Computed values

* KO2F2 (space group C2/m): GGA-PBEsol unit cell volume (10 atoms) 172.5 Å³
* L11 CoPt: EAM (force field) unit cell volume (hexagonal axes, Z = 3) 77.47 Å³
* NbO₅Ta (space group #12): GGA-PBEsol unit cell volume (Z = 4) 385.3 Å³
* GeIKO₆ (space group #149): LAK unit cell volume 131.6 Å³, number of atoms in the cell 9, volume per atom 14.62 Å³
* TiIr2Cu (space group P4/mmm): r²SCAN unit cell volume 54.78 Å³, number of atoms in the cell 4
* Ti6Co7Al17 (space group Fm-3m): r²SCAN unit cell volume (120 atoms) 1631 Å³, volume per atom 13.59 Å³
* H₈Mg₂PdPt (space group #12): PET-MAD-S 1.6 (machine-learned potential) unit cell volume (24 atoms) 226.1 Å³
* Al₅Cu (space group #10): r²SCAN unit cell volume (6 atoms) 90.69 Å³
* GaLa₆Sn₂ (space group #189): GGA-PBEsol unit cell volume 275.8 Å³, number of atoms in the cell 9
* half-Heusler PtSnTi (space group #216): MACE-MPA-0 (a learned potential that was trained on PBE), at its own relaxed structure and not DFT's unit cell volume 241.7 Å³, number of formula units Z 4, volume per atom 20.14 Å³
* perovskite lanthanum scandate: MACE-MPA-0 (machine-learned potential) unit cell volume (20 atoms) 270.7 Å³
* IrCu2 (space group C2/m): r²SCAN unit cell volume 150.7 Å³, number of formula units Z 4
* Na3PdO4 (space group P2/c): r²SCAN unit cell volume (16 atoms) 184.3 Å³
* PdIn11W12O48 (space group Cm): r²SCAN+U unit cell volume 1742 Å³, number of formula units Z 2
* monoclinic samarium niobate: r²SCAN unit cell volume (24 atoms) 308.9 Å³
* CrHfN₂ (space group #187): GGA-PBE unit cell volume (Z = 1) 40.51 Å³
* As₂Li₃Tb (space group #164): r²SCAN unit cell volume 105.0 Å³, number of formula units Z 1
* Zr9V4Rh (space group P63/mmc): GGA-PBE unit cell volume 558.0 Å³, number of formula units Z 2
* C11H13NO (space group P21): r²SCAN+rVV10 unit cell volume (Z = 2) 446.7 Å³
* Cu₄Ge₂SeTe₅ (space group #1): GGA-PBEsol unit cell volume 303.8 Å³, number of atoms in the cell 12
* Ti10Mn8FeRu (space group I4/mmm): GGA-PBEsol unit cell volume 515.7 Å³, number of atoms in the cell 40, volume per atom 12.89 Å³
* fcc calcium: MEAM (force field) unit cell volume 173.8 Å³, number of atoms in the cell 4
* monoclinic InSe (space group C2/m): LDA unit cell volume (Z = 4) 199.5 Å³, volume per atom 24.94 Å³
* Ge₅Pb₃ (space group #6): GGA-PBE unit cell volume (Z = 2) 498.2 Å³